Computed values

Compound & Space group & Case & Theory & Remark & Result \\
\hline
SrZn2Al3 & P6/mmm & - & r2SCAN meta-GGA & - & electronic density of states at the Fermi level N(E$_{F}$) 0.42 per eV per atom \\
BaIrO3 & P63/mmc & - & r2SCAN meta-GGA & - & resistivity × MFP, worst axis 92.5 ×10⁻¹⁶ Ω m² \\
Ni$_{2}$Ge(0001) & P6$_{3}$/mmc, no. 194 & top layer Ni, then NiGe & r2SCAN meta-GGA & - & workfunction 4.68 eV \\
hexagonal TiSe(10$\bar{1}$0) grown on cubic ZrN(100) & - & - & r²SCAN+rVV10 & - & work of separation (WoS) 0.994 J/m2; minimum atom–atom distance between film and substrate 2.75 angstrom; work function of TiSe minus that of ZrN 1.81 eV \\
ZnMn$_{4}$O$_{8}$ & R$\bar{3}$m, no. 166 & - & r2SCAN meta-GGA & - & total magnetic moment per atom 0.31 μ_B/atom \\
Nb$_{2}$VO$_{6}$ & P4$_{2}$/mnm, no. 136 & - & r2SCAN meta-GGA & - & total magnetic moment per atom 0.00 μ_B/atom \\
Cd$_{2}$GeSiAs$_{4}$ & I$\bar{4}$, no. 82 & In replacing Cd, crystallographic site 2a located at 0, 0, 0 & HSE06 hybrid DFT & - & ε(+1/0) − E$_{v}$ 1.01 eV; E$_{c}$ − ε(+1/0) 0.00 eV \\
BiSb$_{3}$Te$_{4}$I$_{4}$ & P3m1, no. 156 & - & MS1 & - & theoretical band gap 1.03 eV \\
InGa4As4Sb & Imm2 & (010) surface, 8.3 Å film & HSE06 hybrid DFT & - & γ$_{surf}$ 0.58 J/m2 \\
KNa3Cl4 & Cmmm & - & r2SCAN meta-GGA & - & band gap E$_{g}$ neglecting spin-orbit coupling (r2SCAN) 5.83 eV \\
Na$_{4}$MgTeO$_{6}$ & C2, no. 5 & F replacing O, 4c site (0.24, 0.35, 0.71) & r²SCAN with HSE06 band edges & - & FWHM at 300 K of the luminescence from hole capture by a centre of charge 0 0.79 eV \\
Sc$_{4}$SnSbN & Cmcm, no. 63 & - & r2SCAN meta-GGA & - & electronic density of states at the Fermi level N(E$_{F}$) 0.46 per eV per atom \\
Heusler MgNi$_{2}$Sn & - & - & PBEsol + SOC & - & phonon energy at which the cumulative resistivity at 77 K reaches 50% of its total 12 meV \\
AlBN$_{2}$ & Cm, no. 8 & under biaxial strain of +1% in the (100) plane, other dimensions fixed & HSE06+BSE & - & binding energy of the lowest zero-momentum exciton 0.386 eV; energy of the lowest optically active exciton 4.331 eV; refractive index at 589 nm including excitonic effects 2.338 \\
LiBa$_{2}$B$_{5}$O$_{10}$ & P2$_{1}$/m, no. 11 & at T = 300 K & r2SCAN meta-GGA & - & median heat-carrier speed in the least thermally conductive direction 1.6 km s⁻¹; median lifetime of phonons carrying heat along the worst-conducting direction 8.8 ps \\
Zn$_{2}$Ge$_{2}$AsP$_{3}$ & C2, no. 5 & Ge monovacancy & r²SCAN with HSE06 band edges & - & zero-phonon energy for hole capture at a centre of charge -2 1.35 eV; d$_{FC}$ (hole capture, initial charge state -2) 0.35 eV; average vibrational quantum for hole capture by a center of charge -2 21 meV; peak photon energy emitted if hole capture by the -2 charge state is radiative 1.00 eV \\
La$_{2}$Pt$_{3}$AuSn$_{4}$ & P$\bar{4}$m2, no. 115 & - & r2SCAN meta-GGA & - & unscreened Drude plasma energy 4.75 eV; lowest bare plasma energy over all polarisations 4.02 eV; lowest bulk plasmon energy 12.04 eV; localized surface plasmon resonance quality factor −ε$_{1}$/ε$_{2}$ at 633 nm 0.06; solar absorptance of an opaque sample 44 %; T$_{vis}$ of a 10 nm film 31 % \\
YBiO$_{4}$ & P2$_{1}$/c, no. 14 & - & r2SCAN meta-GGA & - & average phonon frequency of the Y atoms 177 cm^-1; average phonon frequency of the Bi atoms 157 cm^-1; average phonon frequency of the O atoms 404 cm^-1 \\
Mg$_{2}$Y$_{3}$Ag & P4/mmm, no. 123 & neutral Ag monovacancy, 24 atoms per supercell & vdW-DF3-opt2 & - & density of states within about 0.4 eV of the Fermi energy 1.076 states/eV per atom \\
P4/mmm MnIr(101) on Pnma Ca2Sn(100), fit 2 & - & - & r²SCAN+rVV10 & - & minimum atom–atom distance between film and substrate 2.61 angstrom; interfacial dipole 2.72 eV \\
BaCuSnP & P4/nmm, no. 129 & - & r²SCAN+rVV10 & - & abs(C$_{Q}$) for Cu 2.25 MHz; highest-frequency Cu NQR line 1.12 MHz; principal component of the electric field gradient at the tin site -9.33 ×10²¹ V/m²; asymmetry parameter η of the Sn EFG tensor 0.00; principal component of the electric field gradient at the phosphorus site 0.72 ×10²¹ V/m²; asymmetry parameter η of the P EFG tensor 0.00 \\
NaPbB$_{5}$O$_{9}$ & P2$_{1}$/c, no. 14 & - & r2SCAN meta-GGA & - & enthalpy of formation -2.45 eV per atom \\
La$_{3}$Sb$_{2}$Se & P$\bar{3}$m1, no. 164 & - & r²SCAN+rVV10 & - & imaginary part of the interband dielectric function at 3 eV 9.3; imaginary part of the interband dielectric function at 5 eV 8.2 \\
tetragonal ZnSnP$_{2}$(110)/cubic ZnS(110) & - & - & r²SCAN+rVV10 & not checked against measurements & VBM of ZnSnP$_{2}$ relative to ZnS 1.04 eV; CBM of ZnSnP$_{2}$ relative to ZnS -0.38 eV \\
Ba2In3Ga & Cm & - & r2SCAN meta-GGA & - & unscreened Drude plasma energy 2.20 eV; lowest bare plasma energy over all polarisations 1.77 eV; lowest bulk plasmon energy 10.55 eV; solar absorptance of an opaque sample 42 %; T$_{vis}$ of a 10 nm film 16 %; hyperbolic bandwidth 0.00 eV \\
tetragonal WSi$_{2}$(101) grown on orthorhombic BaPdS$_{2}$(110) & - & - & r²SCAN+rVV10 & this method failed a lab check: work of separation & work of separation (WoS) 0.73 J/m2 \\
LiY2AuO2Te2 & P-4m2 & on the lattice of LiLa2AuO2Te2 & r2SCAN meta-GGA & - & average distance from each atom to its closest neighbor 2.592 angstrom; ⟨d⟩ from the Y site to its 4 NNs 2.326 angstrom \\
RuRhZnSb & F$\bar{4}$3m, no. 216 & - & r2SCAN meta-GGA & - & electronic density of states at the Fermi level N(E$_{F}$) 0.44 per eV per atom \\
C$_{10}$H$_{10}$Cl$_{4}$MnN$_{2}$ & C2/c, no. 15 & - & r²SCAN+rVV10 & - & shear modulus 8.8 GPa; Young's modulus of elasticity 23.9 GPa; ν 0.36; ρ 1.96 g/cm3; modulus of hydrostatic compression 24.9 GPa; universal anisotropy index (5G_V/G$_{R}$ + K$_{V}$/K$_{R}$ − 6) 7.0 \\
KYS$_{2}$ & R$\bar{3}$m, no. 166 & at T = 300 K & r²SCAN+rVV10 & - & grain-interior phonon thermal conductivity parallel to a at 100 nm grain size 5.3 W/m·K; κ$_{L}$ ∥ b (within one 100 nm grain) 5.3 W/m·K; c-axis lattice thermal conductivity of a single 100 nm grain 2.2 W/m·K \\
V$_{3}$Sn & Pm$\bar{3}$n, no. 223 & - & r2SCAN meta-GGA & may be too low, without LO-TO splitting & highest phonon frequency ω$_{max}$ 267 cm^-1 \\
In4Te2S & Pnnm & temperature: 300, bands: hse06, carriers: electrons, doping: 19 & strained cells' levels (r²SCAN, without spin-orbit coupling) & - & electron DP constant 1.8 eV \\